Calculated properties

Formula  Symmetry  Method  Result
Mg5Zn2  C2/c  DFT-r2SCAN  average Bader charge of Mg 1.32 e; average Bader charge of Zn -3.30 e
CaRh₄In₃  P4/mmm  DFT-r2SCAN  average Bader charge of Ca 1.28 e; average Bader charge of Rh -0.75 e; average Bader charge of In 0.57 e
Ba4La3YTe8  R-3m  r2SCAN+rVV10  average Bader charge of Ba 1.28 e; average Bader charge of La 1.59 e; average Bader charge of Y 1.76 e; average Bader charge of Te -1.46 e
C₁₈H₁₂CrF₆  P-1  r2SCAN+rVV10  average Bader charge of Cr 1.07 e; average Bader charge of C 0.12 e; average Bader charge of H 0.06 e; average Bader charge of F -0.67 e
Mg₃RhZn  Pmmn  DFT-r2SCAN  average Bader charge of Mg 1.48 e; average Bader charge of Rh -2.93 e; average Bader charge of Zn -1.52 e
Na₆SrBr₈  Fm-3m  r2SCAN+rVV10  average Bader charge of Na 0.88 e; average Bader charge of Sr 1.55 e; average Bader charge of Br -0.85 e
MnFe2Ni  I4/mmm  DFT-r2SCAN  average Bader charge of Mn 0.45 e; average Bader charge of Fe 0.06 e; average Bader charge of Ni -0.56 e
FeNi3  Pmmn  DFT-r2SCAN  average Bader charge of Fe 0.50 e; average Bader charge of Ni -0.17 e
AgAuZnGa  F-43m  DFT-r2SCAN  average Bader charge of Ag -0.10 e; average Bader charge of Au -0.83 e; average Bader charge of Zn 0.50 e; average Bader charge of Ga 0.43 e
La2In3Si  Pmm2  DFT-r2SCAN  average Bader charge of La 1.40 e; average Bader charge of In -0.60 e; average Bader charge of Si -1.01 e
RuW₂Te₄  P1  r2SCAN+rVV10  average Bader charge of Ru -0.12 e; average Bader charge of W 0.71 e; average Bader charge of Te -0.33 e
RhGe₂  I4/mcm  DFT-r2SCAN  average Bader charge of Rh -0.56 e; average Bader charge of Ge 0.28 e
RaMgGe  P4/nmm  DFT-r2SCAN  average Bader charge of Ra 1.14 e; average Bader charge of Mg 1.46 e; average Bader charge of Ge -2.60 e
LaRh3Bi  Imma  DFT-r2SCAN  average Bader charge of La 1.45 e; average Bader charge of Rh -0.51 e; average Bader charge of Bi 0.08 e
Li4VN3  Ibca  DFT-r2SCAN  average Bader charge of Li 0.86 e; average Bader charge of V 1.92 e; average Bader charge of N -1.79 e
CaRu₂Ge₂  I4/mmm  DFT-r2SCAN  average Bader charge of Ca 1.44 e; average Bader charge of Ru -0.57 e; average Bader charge of Ge -0.15 e